DFT results

When Ga$_{2}$AlAsTe$_{3}$ (Cm) is calculated with r2SCAN+rVV10, the average on-site harmonic force constant for gallium is 132 N/m, the average on-site harmonic force constant for aluminum is 140 N/m, the average on-site harmonic force constant for arsenic is 161 N/m and the average on-site harmonic force constant for tellurium is 112 N/m.
When Ba$_{2}$Cu$_{2}$PAs (P$\bar{6}$m2) is calculated with WC+SOC, the N(E) within ~0.2 eV of E$_{F}$ is 0.148 states/eV per atom.
We ran DFT (r2SCAN) on La$_{2}$FeC$_{2}$ (Pnma) and found that its iron electric field gradient (V$_{zz}$) is 4.74 ×10²¹ V/m² and its asymmetry parameter of the electric field gradient at Fe is 0.23.
We ran r2SCAN+rVV10 on PdTeBr$_{2}$ (P$\bar{1}$) and found that its Br 4p orbital occupancy per atom is 5.3 and its occupied Br 4p band centre relative to the VBM is -2.55 eV.
When Bi$_{2}$ZnPtO$_{6}$ (P2$_{1}$/c) is calculated with DFT (r2SCAN), the shear modulus μ is 47.2 GPa, the elastic modulus (E) is 124 GPa, the Poisson coefficient is 0.31, the theoretical density is 10.1 g/cm³, the bulk modulus (K) is 110 GPa and the A$_{U}$ is 0.68.
When Nb$_{3}$W$_{6}$Ta$_{2}$Mo (Immm) is calculated with HISS, the N(E) within ~0.4 eV of E$_{F}$ is 0.544 states/eV per atom.
When CsGaH$_{3}$ (P$\bar{1}$) is calculated with DD-r2SCANH with spin-orbit coupling, the theoretical E$_{gap}$ is 5.46 eV.
When alpha-Dy$_{2}$S$_{3}$ (temp. 600 K) is calculated with DFT (r2SCAN), the lattice thermal conductivity along the a axis is 1.1 W m⁻¹ K⁻¹, the lattice thermal conductivity along [010] is 1.9 W m⁻¹ K⁻¹ and the lattice thermal conductivity κ$_{l}$ in the c direction is 0.97 W m⁻¹ K⁻¹.
When a (310)-oriented surface of Cu$_{2}$Al (Cmcm) is calculated with DFT (r2SCAN), the surface energy γ is 1.54 J m⁻².
We ran HSE06 + spin-orbit coupling on Ag$_{4}$SiO$_{4}$ (P4$_{2}$/n) and found that its intrinsic σ/τ along the a axis at 900 K is 7.9e-05 ×10¹⁸ per Ω m s and its undoped electrical conductivity over relaxation time along the c axis at 900 K is 5.4e-05 ×10¹⁸ per Ω m s.
We ran r2SCAN+rVV10 on Y$_{4}$Bi$_{2}$PTe (P2/m) and found that its Y-4d N(E$_{F}$) per eV per Y atom is 0.42, its Bi-6s N(E$_{F}$) per eV per Bi atom is 0.003, its Bi-6p N(E$_{F}$) per eV per Bi atom is 0.098, its P-3p N(E$_{F}$) per eV per P atom is 0.054, its Te-5s N(E$_{F}$) per eV per Te atom is 0.005 and its Te-5p N(E$_{F}$) per eV per Te atom is 0.054.
When BaCrSn2F8 (P-1) is calculated with r2SCAN+U+rVV10 (remark: without LO-TO splitting), the highest phonon wavenumber at q = 0 (without LO–TO splitting) is 502 cm⁻¹.
When NbRu$_{5}$ (P$\bar{6}$2m) is calculated with DFT (r2SCAN), the theoretical density is 11.67 g/cm³, the average nearest-neighbor distance is 2.679 Å, the a is 4.760 Å, the unit-cell parameter c is 4.340 Å and the Nb-site bond length averaged over the 12 nearest neighbours is 2.738 Å.
We ran r2SCAN+rVV10 on Tl$_{3}$InAt$_{4}$ (I4/mmm) and found that its electron DOS effective mass is 0.51 m0, its electron effective density of states (Nc) at 300 K is 9.2e+18 cm^-3, its splitting between the lowest and second-lowest conduction bands is 0.01 eV, its effective mass of holes is 0.28 m0, its m$_{h}$* (DOS) is 0.42 m0 and its valence band effective density of states N$_{v}$ at 300 K is 6.9e+18 cm^-3.
We ran DFT (r2SCAN) on SrCu$_{2}$F$_{6}$ (C2/m) and found that its formation energy is -2.61 eV atom⁻¹.
We ran DFT (r2SCAN) on Zn$_{2}$PdO$_{4}$ (Imma) (temp. 600 K) and found that its median mean free path of heat carriers is 46 nm, its median heat-carrier speed is 3.0 km s⁻¹ and its κ-weighted median phonon relaxation time is 14 ps.
When hole carriers in paralstonite BaCa(CO$_{3}$)$_{2}$ is calculated with r2SCAN + spin-orbit coupling, the max. power factor/τ (T = 300 K) is 13 ×10¹⁰ W/(m K² s), the max. power factor/τ (T = 600 K) is 19 ×10¹⁰ W/(m K² s) and the max. power factor/τ (T = 900 K) is 18 ×10¹⁰ W/(m K² s).
When Hf$_{2}$Zn$_{3}$In (Fmmm) is calculated with DFT (r2SCAN), the absorption cross section per particle volume (C$_{abs}$/V) for a small sphere immersed in water, 400 to 700 nm is 14 μm²/μm³ and the absorption cross section per particle volume (C$_{abs}$/V) for a small sphere immersed in water, 700 to 1350 nm is 5.2 μm²/μm³.
When Sr$_{7}$LaTa$_{4}$Nb$_{2}$V$_{2}$O$_{24}$ (C2) is calculated with DFT (r2SCAN), the largest site-resolved magnetic moment is 1.83 μ_B, the magnetization is 0.00 T, the abs(P(E$_{F}$)) is 0.00 % and the magnetic energy difference ΔE = E$_{other}$ − E$_{FM}$ (lowest-energy other order) is -6 meV per magnetic atom.
We ran DFT (r2SCAN) on Ag$_{2}$Ru$_{2}$O$_{7}$ (C2/c) and found that its volume per atom is 11.5 Å³ per atom.
We ran r2SCAN+rVV10 on Ag$_{5}$Cl$_{8}$ (C2/m) and found that its magnetization is 0.078 T and its spin polarization P at the Fermi energy is -34 %.
When Sc4IrPd2Ag (R-3m) is calculated with DFT (r2SCAN) (remark: metallic, and in good metals electrons carry most of the heat), the ratio of bulk modulus to shear modulus is 2.66, the longitudinal wave speed c$_{L}$ is 4.77 km s⁻¹, the S-wave velocity V$_{S}$ is 2.39 km s⁻¹, the average sound velocity is 2.68 km s⁻¹, the Debye temperature (Θ$_{D}$) is 304 K and the minimum lattice thermal conductivity is 0.77 W m⁻¹ K⁻¹.
When a film of ScAl$_{3}$ on diamond(001) is calculated with DFT (r2SCAN), the specific interfacial energy is 3.39 J m⁻².
We ran r2SCAN+rVV10 on CaTiSe$_{3}$ (P6$_{3}$/mmc) and found that its plasma frequency ω$_{p}$ is 1.79 eV, its root-mean-square Fermi velocity is 3.05 ×10⁵ m/s, its product of resistivity and mean free path is 52.2 ×10⁻¹⁶ Ω m², its minimum plasma frequency is 1.57 eV, its maximum plasma frequency is 2.15 eV and its ρ × λ (best axis) is 36.7 ×10⁻¹⁶ Ω m².